Computed values

Compound & Space group & Functional & Electron effective mass m* (in-plane) [m₀] & Electron effective mass for density of states calculations [m₀] & Effective density of states for electrons at room temperature [cm^-3] & CB1–CB2 separation [eV] & Hole mass [m₀] & Hole mass m_h along the layers [m₀] \\
\hline
AgBrTe & P2₁/m, monoclinic & r2SCAN+rVV10 & 0.20 & 0.53 & 9.7e+18 & 0.92 & 0.80 & 0.76 \\